Calculated properties

Within r2SCAN+rVV10, CsPrTe3Zn [No. 63] is found to have an elongation of the equilibrium crystal shape of 1.13, a flatness of the Wulff polyhedron of 1.442, a proportion of the equilibrium particle surface occupied by the dominant facet type of 38 %, a ⟨γ⟩_Wulff of 0.36 J/m^2, an E_f of a 5 nm nanoparticle of -1.191 eV/atom and a Wulff shape sphericity Ψ of 0.88. Within r2SCAN, CoSi2Ta2 [No. 12] is found to have an elongation of the equilibrium crystal shape of 1.05, a flatness of the Wulff polyhedron of 1.08, a proportion of the equilibrium particle surface occupied by the dominant facet type of 20 %, a ⟨γ⟩_Wulff of 2.425 J/m^2, an E_f of a 5 nm nanoparticle of -0.333 eV/atom and a Wulff shape sphericity Ψ of 0.95.